First-principles data

We ran DFT (PBEsol) on ordered K0.5Li0.5F (P4/mmm, tetragonal) (remark: doubtful: the cell and its end members may not have kept one structure) and found that its mixing energy relative to LiF and KF in the Fm-3m structure is 276.8 meV atom⁻¹.